Task: estimate the mBEEF result for tetragonal ZnAgAu2Zr2Mg2 [P-4m2, No. 115].
Answer: calculated band gap 0.0 eV